{"compound": "AgCuCl2 (silver copper chloride)", "space_group": "R3m, rhombohedral", "method": "r2SCAN+rVV10", "calculated direct band gap [eV]": 0.19}
{"compound": "C15 Fe2Zr", "space_group": "Fd-3m, cubic", "method": "LDA", "1/α at 30.4 nm (TDDFT) [nm]": 10.2, "1/α at 58.4 nm (TDDFT) [nm]": 11.0, "TDDFT reflectance at 30.4 nm [%]": 2.64, "TDDFT reflectance at 58.4 nm [%]": 8.9}